Calculated properties

crystal	symmetry	method	result
SeOF2	P21	r2SCAN+rVV10	cell volume 216.6 Å³; number of atoms in the cell 16; volume per atom 13.54 Å³
Ni$_{7}$Pt$_{2}$Mn$_{2}$	C2/m	DFT-PBEsol	cell volume 256.9 Å³; number of formula units Z 2; volume per atom 11.68 Å³
Rb$_{6}$OSI$_{2}$	Fm-3m	r2SCAN+rVV10	cell volume 1600 Å³; number of atoms in the cell 40; volume per atom 40.01 Å³
SnPdNiAu	P3m1	MACE-MPA-0 (machine-learned potential)	cell volume 75.84 Å³; number of formula units Z 1
InTi$_{2}$Li	I4/mmm	DFT (r2SCAN)	cell volume (8 atoms) 142.2 Å³; volume per atom 17.77 Å³
ZnAgLaSr	Pm	DFT (r2SCAN)	cell volume 118.4 Å³; number of atoms in the cell 4; volume per atom 29.60 Å³
B20 RuGe	P2$_{1}$3	WC	cell volume 114.8 Å³; number of atoms in the cell 8
Zn$_{4}$TeSe$_{3}$	P-43m	DFT-PBE	cell volume 199.6 Å³; number of formula units Z 1
ZrHfSr$_{2}$O$_{6}$	P2$_{1}$/c	DFT-PBE	cell volume 280.8 Å³; number of formula units Z 2
zinc telluride	C222	DFT (r2SCAN)	cell volume (12 atoms) 311.0 Å³; volume per atom 25.91 Å³
khatyrkite (CuAl$_{2}$)	-	DFT (r2SCAN)	cell volume (12 atoms) 172.8 Å³
Ta2Ni2Ru	I4/mmm	DFT (r2SCAN)	cell volume (Z = 2) 139.9 Å³